Q: What does r²SCAN+rVV10 give for ZnTe(110) on a CdSnP2(110) substrate, fit 2 (remark: not checked against measurements)?
A: The Ev(ZnTe) - Ev(CdSnP2) is 0.28 eV and the Ec(ZnTe) - Ec(CdSnP2) is 1.03 eV.

Q: What does r²SCAN+rVV10 with HSE06 band edges give for I-42d MgGeP2(001) on Fd-3m Mg2GeO4(110), fit 2?
A: The Ev(MgGeP2) - Ev(Mg2GeO4) is 2.71 eV and the Ec(MgGeP2) - Ec(Mg2GeO4) is -0.453 eV.

Q: What does r²SCAN+rVV10 with HSE06 band edges give for KF(100) on a t-HfO2(100) substrate, fit 2?
A: The Ev(KF) - Ev(HfO2) is -2.76 eV and the Ec(KF) - Ec(HfO2) is -0.665 eV.

Task: estimate the r²SCAN+rVV10 with HSE06 band edges result for Al2Ge2O7(11-1) on a Cu2ZnGeS4(103) substrate.
Answer: Ev(Al2Ge2O7) - Ev(Cu2ZnGeS4) -3.11 eV and Ec(Al2Ge2O7) - Ec(Cu2ZnGeS4) 0.88 eV

Task: estimate the r²SCAN+rVV10 with HSE06 band edges result for CdGeAs2(110) on a K2PtCl4(001) substrate.
Answer: Ev(CdGeAs2) - Ev(K2PtCl4) -0.10 eV and Ec(CdGeAs2) - Ec(K2PtCl4) -2.71 eV

Q: What does r²SCAN+rVV10 with HSE06 band edges give for Tl2O(0001) on a TbNiSb(110) substrate (remark: 4f levels left out)?
A: The Ev(Tl2O) - Ev(TbNiSb) is -1.09 eV and the Ec(Tl2O) - Ec(TbNiSb) is -0.573 eV.

Q: What does r²SCAN+rVV10 with HSE06 band edges give for I-42d CuInSe2(110) on Fd-3m Ge(110)?
A: The Ev(CuInSe2) - Ev(Ge) is -0.814 eV and the Ec(CuInSe2) - Ec(Ge) is -0.744 eV.
Experiment gives the interface of Ge with CuInSe2 a valence band offset of 0.48 eV (Ge's edge is the higher, amorphous Ge on fractured CuInSe2, staggered gaps, photoemission) and a conduction band offset of 0.25 eV (in size, amorphous Ge on fractured CuInSe2, staggered gaps, photoemission).

Q: What does r²SCAN+rVV10 with HSE06 band edges give for Pnma Li3PO4(100) on P3121 BaZnO2(0001)?
A: The Ev(Li3PO4) - Ev(BaZnO2) is -1.68 eV and the Ec(Li3PO4) - Ec(BaZnO2) is 2.31 eV.

Task: estimate the r²SCAN+rVV10 with HSE06 band edges result for MnS(100) on a rhombohedral Al2O3(11-23) substrate, fit 2.
Answer: Ev(MnS) - Ev(Al2O3) 3.19 eV and Ec(MnS) - Ec(Al2O3) -2.19 eV

Task: estimate the r²SCAN+rVV10 with HSE06 band edges result for ScAlN2(010) [wurtzite (10-10)] on a MnS(100) substrate.
Answer: Ev(ScAlN2) - Ev(MnS) -0.50 eV and Ec(ScAlN2) - Ec(MnS) 0.89 eV

Q: What does r²SCAN+rVV10 with HSE06 band edges give for GaF3(10-14) on a trigonal SiO2(10-11) substrate, fit 3?
A: The Ev(GaF3) - Ev(SiO2) is -2.45 eV and the Ec(GaF3) - Ec(SiO2) is -2.55 eV.

Q: What does r²SCAN+rVV10 with HSE06 band edges give for Ba2CaWO6(110) on a tetragonal PbTiO3(210) substrate?
A: The Ev(Ba2CaWO6) - Ev(PbTiO3) is -1.21 eV and the Ec(Ba2CaWO6) - Ec(PbTiO3) is 0.18 eV.

Q: What does r²SCAN+rVV10 with HSE06 band edges give for LaCuOSe(102) on a CaMg2Sb2(0001) substrate?
A: The Ev(LaCuOSe) - Ev(CaMg2Sb2) is -0.833 eV and the Ec(LaCuOSe) - Ec(CaMg2Sb2) is 0.616 eV.

Task: estimate the r²SCAN+rVV10 with HSE06 band edges result for Mg3NF3(100) on an AlSb(110) substrate.
Answer: Ev(Mg3NF3) - Ev(AlSb) -3.03 eV and Ec(Mg3NF3) - Ec(AlSb) 0.90 eV

Task: estimate the r²SCAN+rVV10 with HSE06 band edges result for Li2Se(110) on an orthorhombic CaSnO3(010) substrate.
Answer: Ev(Li2Se) - Ev(CaSnO3) 2.38 eV and Ec(Li2Se) - Ec(CaSnO3) 1.84 eV

Task: estimate the r²SCAN+rVV10 with HSE06 band edges result for hexagonal Si3N4(10-10) on an AlAs(110) substrate.
Answer: Ev(Si3N4) - Ev(AlAs) -0.74 eV and Ec(Si3N4) - Ec(AlAs) 3.07 eV

Q: What does r²SCAN+rVV10 give for AlInAs2(100) [zincblende (110)] on a cubic CdSe(110) substrate (remark: not checked against measurements)?
A: The Ev(AlInAs2) - Ev(CdSe) is 0.70 eV and the Ec(AlInAs2) - Ec(CdSe) is 0.91 eV.

Q: What does r²SCAN+rVV10 with HSE06 band edges give for Pb2ZrTiO6(110) [perovskite (100)] on a Sr3Sn2O7(100) substrate?
A: The Ev(Pb2ZrTiO6) - Ev(Sr3Sn2O7) is 0.919 eV.

Q: What does r²SCAN+rVV10 with HSE06 band edges give for Na3As(10-10) on a Ca2V2O7(001) substrate?
A: The Ev(Na3As) - Ev(Ca2V2O7) is 3.59 eV and the Ec(Na3As) - Ec(Ca2V2O7) is -0.20 eV.

Task: estimate the r²SCAN+rVV10 with HSE06 band edges result for hexagonal ZnS(0001)A [4H polytype] on a trigonal La2O3(0001) substrate.
Answer: Ev(ZnS) - Ev(La2O3) 1.24 eV and Ec(ZnS) - Ec(La2O3) -0.59 eV

Task: estimate the r²SCAN+rVV10 with HSE06 band edges result for Sb2Se3(101) on a rhombohedral BaTiO3(11-20) substrate, fit 2.
Answer: Ev(Sb2Se3) - Ev(BaTiO3) 2.24 eV and Ec(Sb2Se3) - Ec(BaTiO3) -0.0849 eV

Q: What does r²SCAN+rVV10 with HSE06 band edges give for Sr2B2O5(100) on a B6As(01-12) substrate?
A: The Ev(Sr2B2O5) - Ev(B6As) is -3.32 eV and the Ec(Sr2B2O5) - Ec(B6As) is -0.55 eV.

Task: estimate the r²SCAN+rVV10 with HSE06 band edges result for InN(11-20) on a BaSnO3(100) substrate.
Answer: Ev(InN) - Ev(BaSnO3) 2.07 eV and Ec(InN) - Ec(BaSnO3) 0.167 eV

Q: What does r²SCAN+rVV10 with HSE06 band edges give for HgCdTe2(001) [zincblende (100)] on a Ba2SnO4(001) substrate?
A: The Ev(HgCdTe2) - Ev(Ba2SnO4) is 1.02 eV and the Ec(HgCdTe2) - Ec(Ba2SnO4) is -2.96 eV.

Task: estimate the r²SCAN+rVV10 with HSE06 band edges result for cubic HfO2(111) on a Bi2Te2Se(0001) substrate.
Answer: Ev(HfO2) - Ev(Bi2Te2Se) -1.99 eV and Ec(HfO2) - Ec(Bi2Te2Se) 3.14 eV

Q: What does r²SCAN+rVV10 with HSE06 band edges give for cubic C(100) on a Zr3GeO8(001) substrate?
A: The Ev(C) - Ev(Zr3GeO8) is 2.87 eV and the Ec(C) - Ec(Zr3GeO8) is 2.46 eV.

Task: estimate the r²SCAN+rVV10 with HSE06 band edges result for Fd-3m ZnAl2S4(111) on Fm-3m HfO2(111), fit 2.
Answer: Ev(ZnAl2S4) - Ev(HfO2) 1.74 eV and Ec(ZnAl2S4) - Ec(HfO2) -0.283 eV

Q: What does r²SCAN+rVV10 with HSE06 band edges give for In2O3(110) on a GdAlO3(100) substrate (remark: 4f levels left out)?
A: The Ev(In2O3) - Ev(GdAlO3) is 0.72 eV and the Ec(In2O3) - Ec(GdAlO3) is -3.52 eV.

Task: estimate the r²SCAN+rVV10 with HSE06 band edges result for I-42d CuInS2(103) on I-42d CuGaS2(103) (remark: not checked against measurements).
Answer: Ev(CuInS2) - Ev(CuGaS2) 0.07 eV and Ec(CuInS2) - Ec(CuGaS2) -0.93 eV

Task: estimate the r²SCAN+rVV10 with HSE06 band edges result for Fm-3m K2Pt(111) on P63/mmc WSe2(0001).
Answer: Ev(K2Pt) - Ev(WSe2) 1.01 eV and Ec(K2Pt) - Ec(WSe2) 1.42 eV

Task: estimate the HSE06 result for CuGaTe2(110) on a cubic CdS(110) substrate.
Answer: Ev(CuGaTe2) - Ev(CdS) 1.74 eV

Task: estimate the r²SCAN+rVV10 with HSE06 band edges result for Ba2SnO4(001) on an Ag3PO4(100) substrate.
Answer: Ev(Ba2SnO4) - Ev(Ag3PO4) -0.48 eV and Ec(Ba2SnO4) - Ec(Ag3PO4) 2.17 eV